- MoSiC2 in P3m1, neutral Si-site vacancy (VSi) (site 1 of 2), 32-atom supercell: DFT-PBE DOS within ~0.4 eV of EF 0.476 states/eV per atom
- In2Al2P2BiSb in Pm, periodic 1/1 multilayer: DFT-PBEsol DOS within ~0.4 eV of EF 0.197 states/eV per atom
- Pt-Cu compound PtCu2 in P-3m1, Au on the Pt site (AuPt), on 1 of 9 sublattice sites: DFT-PBE (remark: doubtful: the average over energy may be far from the value at the Fermi level itself, and can even change the other way) DOS within ~0.4 eV of EF 0.401 states/eV per atom
- NbW3Se5Te3 in Cm: rev-vdW-DF2 (remark: doubtful) DOS within ~0.4 eV of EF 0.315 states/eV per atom
- Th-Zn compound ThZn2 in P6/mmm: DFT (LDA) DOS within ~0.4 eV of EF 0.947 states/eV per atom
- Fe-Co-Pt-Ni compound Fe2Co3PtNi6 in Pm: DFT (r2SCAN) DOS within ~0.4 eV of EF 0.835 states/eV per atom, spin polarisation of the electronic states near the Fermi level -65.20 %, largest single-site spin moment (m_max) 3.039 μ_B
- HfMoSe3Te in P3m1, Ta on the Mo site (TaMo), on 1 of 4 sublattice sites: rev-vdW-DF2 DOS within ~0.4 eV of EF 0.531 states/eV per atom
- MoPt2Si3 (molybdenum platinum silicide) in Pmc2_1: vdW-DF DOS within ~0.4 eV of EF 0.218 states/eV per atom
- TiN (titanium nitride), S on the N site (SN), on 1 of 16 sublattice sites: DFT-PBE DOS within ~0.4 eV of EF 0.408 states/eV per atom
- rock-salt ZrN in Fm-3m, neutral H interstitial, 32-atom cell: DFT-PBE DOS within ~0.4 eV of EF 0.315 states/eV per atom
- Sc-Cu-Au compound Sc2CuAu in P4/mmm: LDA+SOC DOS within ~0.4 eV of EF 0.826 states/eV per atom
- TiNbSiGe in Cm, neutral Ge-site vacancy (VGe), 32-atom supercell: r2SCAN+SOC DOS within ~0.4 eV of EF 0.524 states/eV per atom
- SrCaFe4As4 (strontium calcium iron arsenide) in Cmmm: LAK DOS within ~0.4 eV of EF 0.648 states/eV per atom
- L12 MnNi3: DFT-PBEsol DOS within ~0.4 eV of EF 1.031 states/eV per atom, spin polarisation of the electronic states near the Fermi level 11.76 %, largest single-site spin moment (m_max) 3.004 μ_B [observed: ordered moment = 3.2 μB (for Mn, ordered alloy)]
- HfZrNb2O8 (hafnium zirconium niobium oxide) in Pmm2, pressure: 7.5 GPa: DFT-PBEsol (remark: doubtful) DOS within ~0.4 eV of EF 0.519 states/eV per atom
- Pt: DFT-PBE DOS within ~0.4 eV of EF 1.557 states/eV per atom
- Hf-Fe compound HfFe2 in Fd-3m: DFT-PBEsol DOS within ~0.4 eV of EF 0.880 states/eV per atom, spin polarisation of the electronic states near the Fermi level -8.34 %, largest single-site spin moment (m_max) 1.759 μ_B
- fct CoPt, spin-paired calculation: DFT-PBE DOS within ~0.4 eV of EF 2.182 states/eV per atom
- NbMo in Pm-3m: MS2 DOS within ~0.4 eV of EF 0.672 states/eV per atom
- CaHf2W2S6 in P4/mmm, at 10 GPa: PW91 DOS within ~0.4 eV of EF 0.369 states/eV per atom
- HfTaNbC3 (hafnium tantalum niobium carbide) in Imm2, neutral Ta-site vacancy (VTa), 30-atom supercell: DFT-PBEsol DOS within ~0.4 eV of EF 0.260 states/eV per atom
- niccolite (NiAs), (11-20) facet, 7.2 Å thick film: DFT (LDA) DOS within ~0.4 eV of EF 0.603 states/eV per atom
- RuPtNi2Si2Ge2 in P1, periodic 2/2 multilayer: DFT (LDA) DOS within ~0.4 eV of EF 0.287 states/eV per atom
- fcc Ru: DFT-PBEsol DOS within ~0.4 eV of EF 1.061 states/eV per atom, GH 205.2 GPa, Young's modulus E in the Hill approximation 513.4 GPa, elastic tensor component C11 521.0 GPa, elastic tensor component C12 255.3 GPa, elastic tensor component C44 274.5 GPa [observed: Ru (P63/mmc): shear modulus = 172 GPa, Young's modulus = 413.7 GPa (annealed)]
- Sm-type Li: DFT (r2SCAN) DOS within ~0.4 eV of EF 0.442 states/eV per atom, energy relative to bcc 2.20 meV per atom
- Ni3Al5 in C2/m: DFT-PBE DOS within ~0.4 eV of EF 0.408 states/eV per atom
- LaThIr6B4 (lanthanum thorium iridium boride) in P6/mmm: rSCAN DOS within ~0.4 eV of EF 0.337 states/eV per atom
- Zr10Al3Sb3 (zirconium aluminum antimonide) in P-62m, biaxial ε∥ = +2.4%, (0001) plane: DFT-PBE DOS within ~0.4 eV of EF 0.666 states/eV per atom, strain energy 19.99 meV per atom, mean biaxial stress (tension positive) 5.853 GPa
- ZrAlN2 in P-3m1: DFT (r2SCAN) DOS within ~0.4 eV of EF 0.234 states/eV per atom
- Rh-Co-Ni-Al compound RhCo3Ni4Al8 in P4/mmm, uniaxial [001] strain of +2.4%, laterally clamped: DFT (LDA) DOS within ~0.4 eV of EF 0.505 states/eV per atom, strain energy 4.441 meV per atom, uniaxial stress σ (positive in tension) 5.151 GPa
- ZrIn3N4 (zirconium indium nitride) in Pm-3m: DFT-PBEsol DOS within ~0.4 eV of EF 0.254 states/eV per atom, highest zone-center phonon frequency of the computed cell 459.2 cm^-1, energy relative to the composition-weighted average of ZrN and InN in their Fm-3m forms 154.6 meV per atom
- Ta2NbAl9 in C2/m: DFT (LDA) DOS within ~0.4 eV of EF 0.166 states/eV per atom